| Crystal | Symmetry | System | Functional | Remark | me* [m_0] |
|---|---|---|---|---|---|
| C13H8ClNO3 | P-1 | - | r²SCAN+rVV10 | - | 12.00 |
| C16H22Br6F2N2Pb | P-1 | - | r²SCAN+rVV10 | - | 2.45 |
| Bi4 Sb2 Se9 | Cm | - | r²SCAN+D3(BJ) | - | 0.15 |
| TlSbB2O6 | Cc | - | r²SCAN | - | 1.30 |
| Cl6 Mg1 Sn1 | R-3 | - | PBEsol+D3 | - | 0.59 |
| C6H6Br2N2O | P-1 | - | r²SCAN+D3(BJ) | doubtful | 5.01 |
| Ir5 P5 Ta4 | I-4 | at p = 4 GPa | r²SCAN | doubtful | 0.38 |
| CsVO2(NO3)2 | P212121 | - | r²SCAN | - | 2.50 |
| α-nickel molybdate | C2/m | under biaxial strain of +1.6% in the (001) plane | HISS | - | 3.57 |
| CuAl5Te8 | P-42m | - | r²SCAN+rVV10 | - | 0.48 |
| Br8 Ga2 Np1 Sr1 | P2/m | - | r²SCAN+rVV10 | - | 22.00 |
| ordered Mg2Ge0.5Si0.5 | P4/mmm | - | r²SCAN | - | 0.27 |
| half-Heusler TiNiGe | - | uniaxial strain ∥ [111]: +2.4%, transverse dimensions constant | HSE06 | - | 0.65 |
| Br3 Tl1 Zn1 | P1 | - | r²SCAN+rVV10 | - | 0.63 |
| Ag1 B1 C4 N3 P1 | R3m | uniaxial strain ∥ [11-20]: +2.4%, transverse dimensions constant | PBEsol | doubtful | 3.33 |
| Ag1 Cs1 F6 Pt1 | P312 | in the RbAgPtF6 lattice | HSE06 | - | 3.13 |
| Ag2 Ca1 Si1 Te4 | I-42m | - | r²SCAN+rVV10 | - | 0.92 |
| Ag2 Co3 O14 P4 | P-1 | - | r²SCAN+U | - | 0.86 |
| C8H8INO4S | P-1 | - | r²SCAN+rVV10 | - | 7.90 |
| rubidium tetrachlorocadmate | I4/mmm | - | r²SCAN+rVV10 | - | 0.51 |
| Br2 Cu2 I1 K1 | P2_1/m | - | r²SCAN+rVV10 | - | 0.37 |
| K2Ag2ZrS4 | C222 | - | r²SCAN+rVV10 | - | 0.46 |
| Ca4 F4 S1 Te1 | C2/m | - | r²SCAN+D3(BJ)-ATM | - | 0.63 |
| Ca3 O4 Zn1 | P4/mmm | - | r²SCAN | - | 0.43 |